First-principles data

monoclinic Sn₅Te₆ [C2/m, no. 12]
functional: r2SCAN+rVV10
unscreened plasma energy of free electrons: 2.83 eV
least unscreened plasma energy over polarisations: 2.70 eV
lowest plasmon: 15.34 eV
plasmonic quality −ε1/ε2 at 633 nm: 0.07
sunlight absorbed by an opaque piece: 42 %
daylight through a 10 nm film: 17 %

chalcopyrite As₂SnZn
functional: r2SCAN + spin-orbit coupling
remark: The undoped crystal's own electrons and holes change the coefficient by 10 μV/K or more up to 10¹⁸ per cm³ at 600 K and up to 10¹⁹ at 900 K, and the second set's often at heavier doping and lower temperature too. Those values, of which some even have their sign reversed, hang on the gap, and on giving electrons and holes the same relaxation time. r2SCAN usually makes a gap too narrow. HSE06 gives these bands a gap of 0.71 eV
undoped carriers of each sign (300 K): 4e+15 per cm³
undoped carriers of each sign (600 K): 2.3e+17 per cm³
undoped carriers of each sign (900 K): 1.3e+18 per cm³